DFT results

At the MACE-MPA-0 (machine-learned potential) level, KAlHf$_{2}$O$_{6}$ (No. 123) shows a unit cell volume of 137.9 Å³ and a number of formula units Z of 1. At the PET-OMAD-S (machine-learned potential) level, Ru$_{3}$Pt (No. 221) shows a unit cell volume (Z = 1) of 54.82 Å³. According to SevenNet-l3i5 (machine-learned potential), CdTaNO2 (P4mm) has a unit cell volume of 69.50 Å³ and a number of formula units Z of 1. At the DFT-PBEsol level, Ta$_{11}$Cr (No. 65) shows a unit cell volume (24 atoms) of 412.9 Å³. At the DFT-r2SCAN level, CsZnBrCl$_{3}$ (No. 1) shows a unit cell volume (12 atoms) of 429.5 Å³. According to DFT-PBEsol, Ga2SbSe4 (I4/m) has a unit cell volume (Z = 2) of 349.7 Å³. According to DFT-r2SCAN, Ra$_{3}$Ge$_{2}$Po$_{6}$ (No. 167) has a unit cell volume (hexagonal axes, 66 atoms) of 2947 Å³ and a volume per atom of 44.65 Å³. At the r2SCAN+rVV10 level, CsLiUS$_{3}$ (No. 63) shows a unit cell volume of 645.8 Å³ and a number of formula units Z of 4. According to DFT-r2SCAN, In5Ge3 (I4/mcm) has a unit cell volume of 779.5 Å³, a number of atoms in the cell of 32 and a volume per atom of 24.36 Å³. At the DFT (LDA) level, rhombohedral BiI$_{3}$ shows a unit cell volume (hexagonal axes, 24 atoms) of 970.1 Å³. According to r2SCANh, CuAuS2 (C2/m) has a unit cell volume of 165.8 Å³, a number of atoms in the cell of 8 and a volume per atom of 20.73 Å³. According to DFT-PBE, GaAs has a unit cell volume (8 atoms) of 189.8 Å³. According to MACE-MPA-0 (machine-learned potential), Ti3WAu2 (P4/mmm) has a unit cell volume of 102.2 Å³ and a number of formula units Z of 1. According to r2SCAN+D3(BJ), Ti4Ta4Se3S (I4mm) has a unit cell volume of 428.1 Å³ and a number of formula units Z of 2. According to SevenNet-l3i5 (machine-learned potential), LaAlGe (No. 109) has a unit cell volume of 284.0 Å³ and a number of atoms in the cell of 12. At the r2SCAN+rVV10 level, AgCuCdGeSe$_{3}$S (No. 1) shows a unit cell volume of 187.1 Å³ and a number of formula units Z of 1. At the DFT-PBEsol level, LaZnSi (No. 187) shows a unit cell volume of 65.33 Å³ and a number of atoms in the cell of 3. At the DFT-r2SCAN level, Hf$_{3}$Ni$_{2}$Zn$_{9}$ (No. 71) shows a unit cell volume (28 atoms) of 417.8 Å³. At the r2SCAN+rVV10 level, Ba4Bi2O (I4mm) shows a unit cell volume (Z = 2) of 520.1 Å³. According to DFT-PBE, ordered Ga$_{0.5}$Al$_{0.5}$Sb (No. 160) has a unit cell volume (hexagonal axes, 12 atoms) of 360.9 Å³. At the DFT-PBE level, cubic perovskite BaSnO$_{3}$ shows a unit cell volume (5 atoms) of 72.60 Å³ and a volume per atom of 14.52 Å³. According to DFT (LDA), ZnSnSe (No. 156) has a unit cell volume (Z = 1) of 62.98 Å³. According to r2SCAN+rVV10, GeV$_{2}$O$_{7}$ (No. 65) has a unit cell volume of 217.4 Å³ and a number of formula units Z of 2. At the r2SCAN+rVV10 level, SnMoPtSe$_{6}$ (No. 8) shows a unit cell volume (18 atoms) of 421.2 Å³.